Computed values

HSEsol run on V6TaZr [Amm2, orthorhombic], keeping the ZrTaNb6 lattice finished: calculated band-gap energy = 0.00 eV
DFT-r2SCAN run on Au2CuAsS4 [I-42m, tetragonal] finished: density = 6.625 g/cc, average nearest-neighbour interatomic distance = 2.328 Å, lattice constant a = 5.318 Å, c = 11.71 Å, average nearest-neighbor distance at the 4-coordinate S site = 2.386 Å
DFT-r2SCAN run on Gd2AsO5 [P4/n, tetragonal] (remark: the magnetic order is undecided) finished: largest site-resolved magnetic moment = 6.85 μB, magnetic polarization J = 0.00 T, energy by which FM order is favored over the best competing order = -2 meV per magnetic atom
r2SCAN + spin-orbit coupling run on PdNa2P2O7 [C2/c, monoclinic] (remark: The holes are so heavy that they may hop rather than move in bands, which the calculation assumes) finished: intrinsic thermopower at 900 K = 37 μV/K
DFT-r2SCAN run on Te3SeO8 [C2, monoclinic] finished: lowest q = 0 optical phonon frequency ν_opt (minus sign if imaginary) = 34.54 cm⁻¹
DFT-r2SCAN run on Co12Mn5Y2 [R-3m, rhombohedral] finished: average QTAIM charge of Y = 1.71 e, average QTAIM charge of Mn = 0.26 e, average QTAIM charge of Co = -0.39 e
DFT-r2SCAN run on MnTaHf [Imma, orthorhombic] finished: magnetic polarization J = 0.15 T, electron spin polarisation at εF = -12 %
DFT-PBEsol run on Sr2CN2F2 [P-3m1] (remark: without LO-TO splitting) finished: ω_max(Γ) = 2120 cm⁻¹